crystal  symmetry  case  method  result
FeOF  #88  -  r2SCAN+U  electron effective mass in the ab plane 21 m₀; electron effective mass along [001] 2.5 m₀
Ca₅MgZn₂(001)  #140  half a layer of Mg termination above 2 Ca  r2SCAN meta-GGA  electron work function 3.05 eV
MgHgCd₂Se₄(101)  #121  half a layer of Hg termination above Se, from the bulk band edges  r2SCAN+rVV10  surface ionization potential 6.36 eV
Zr4AgGa  I422  -  DFT (PBEsol)  heat of formation -0.25 eV per atom